DFT results

V3RbGe2O9 in P63/mmc, no. 194 was studied in r2SCAN (remark: another spin order may be lower), where its total magnetic moment equals 6.0 μB per formula unit. Within PBE, AlMg3BN4 in P2/m, no. 10 is found to have a net magnetic moment of 0.00 μB/formula unit. PtPdIr in P4/nmm, no. 129 was studied in r2SCAN+rVV10, where its magnetic moment equals 0.00 μB per formula unit. Within r2SCAN-L, RhCo6 in C2/m (remark: another spin order may be lower) is found to have a magnetic moment per formula unit of 11.01 μB. Al7Ni2Co3Pt2 in P2/m, no. 10 was studied in r2SCAN+SOC (remark: another spin order may be lower), where its net moment per formula unit equals 3.56 μB. Within PBEsol, Ti2Ta3CN4 in P3m1, no. 156 (remark: another spin order may be lower) is found to have a net moment of 0.69 μB/formula unit. double perovskite FeNaCs2Cl6 was studied in BEEF-vdW, where its total magnetic moment equals 5.0 μB/formula unit. Mn2GeBr6 in C2/m, no. 12 was studied in HSE06 (remark: another spin order may be lower), where its net magnetic moment equals 10.00 μB per formula unit. Within r2SCAN, Hf2ZrPbB5 in P-6m2 is found to have a total spin moment of 0.00 μB/formula unit. GaCoMn in P4/nmm, no. 129 was studied in r2SCAN (remark: the magnetic order is undecided), where its M_tot per f.u. equals 0.94 μB. ilmenite-type MnNaCl3 was studied in WC (remark: other calculations of this phase find no net moment), where its net moment per formula unit equals 5.0 μB. Ti3Sc2CN4 in Cmcm, no. 63 was studied in r2SCAN, where its net magnetic moment equals 0.00 μB per formula unit. YCeCl5 in P21/m, no. 11 was studied in r2SCAN+U, where its net moment equals 2.00 μB/formula unit. Within r2SCAN, Ga4Mo2Hf3 in P63/mcm, no. 193 is found to have a total spin moment of 0.00 μB/formula unit. RbMnTiF7 in Cmcm was studied in r2SCAN (remark: another spin order may be lower), where its net magnetic moment equals 5.0 μB per formula unit. Within r2SCAN+rVV10, IrThBr in P4/nmm, no. 129 is found to have a magnetic moment per formula unit of 0.00 μB. TaScF8 in P21, no. 4 was studied in r2SCAN+rVV10, where its net moment equals 0.00 μB/formula unit. Within r2SCAN, AgLu3N in Pm-3m, no. 221 is found to have a total spin moment per formula unit of 1.07 μB. AlTiN2 in P4/mmm was studied in r2SCAN, where its M_tot per f.u. equals 0.00 μB. Within r2SCAN, Zr5Si3C in P63/mcm is found to have a magnetic moment per formula unit of 0.00 μB. IrSiSe3 in R-3, no. 148 was studied in rev-vdW-DF2, where its total magnetic moment equals 0.00 μB per formula unit. Within PBEsol, HgPt4Tm in F-43m, no. 216 (remark: 4f moments left out) is found to have a total spin moment per formula unit of 0.00 μB. Ti3AlN4 in Pm-3m, no. 221 was studied in r2SCAN, where its magnetic moment per formula unit equals 0.00 μB. Within r2SCANh, In2CdGeN4 in I-42m, no. 121 is found to have a total magnetic moment of 0.00 μB per formula unit.